Ta₀.₇Si₀.₃O₁.₄₃N₀.₆₁/InAlAs₂ stack; r2SCAN (remark: a learned potential made the glass; this method failed its lab check); insulator density: 6.401 g/cm³; insulator's optical permittivity: 4.304
P₀.₈Hf₀.₂O₁.₇₅N₀.₄₄/3C-SiC stack; r2SCAN (remark: a learned potential made the glass; this method failed its lab check); insulator density: 3.095 g/cm³; insulator's optical permittivity: 2.506
amorphous Y0.6P0.4O1.9 on 4H-SiC; r2SCAN (remark: a learned potential made the glass); insulator density: 3.871 g/cm³; insulator's optical permittivity: 2.956
Sr₀.₆Hf₀.₄O₁.₄/GaN stack; r2SCAN (remark: a learned potential made the glass); insulator density: 6.041 g/cm³; insulator's optical permittivity: 3.359
amorphous Y0.8Zn0.2O1.4 on GaN; r2SCAN (remark: a learned potential made the glass); insulator density: 5.015 g/cm³; insulator's optical permittivity: 3.792
amorphous Sm0.9Ti0.1O1.55 on Si; r2SCAN (remark: a learned potential made the glass; this method failed its lab check); insulator density: 6.681 g/cm³; insulator's optical permittivity: 3.994
amorphous SiZrO4 on Si; r2SCAN (remark: a learned potential made the glass; this method failed its lab check); insulator density: 3.390 g/cm³; insulator's optical permittivity: 2.972
Nb₀.₇Ge₀.₃O₂.₃₅/4H-SiC stack; r2SCAN (remark: a learned potential made the glass); insulator density: 3.31 g/cm³; insulator's optical permittivity: 3.21
amorphous Y0.6B0.4O1.5 on 4H-SiC; r2SCAN (remark: a learned potential made the glass); insulator density: 4.19 g/cm³; insulator's optical permittivity: 3.25
Si₀.₇Y₀.₃O₁.₅₉N₀.₁₈/GaN stack; r2SCAN (remark: a learned potential made the glass); insulator density: 3.20 g/cm³; insulator's optical permittivity: 2.75
Y₀.₉Ge₀.₁O₁.₅₅/SiGe₃ stack; r2SCAN (remark: a learned potential made the glass; this method failed its lab check); insulator density: 4.911 g/cm³; insulator's optical permittivity: 3.689
amorphous Al0.6Er0.4O1.5 on GaN; r2SCAN (remark: a learned potential made the glass); insulator density: 5.586 g/cm³; insulator's optical permittivity: 3.101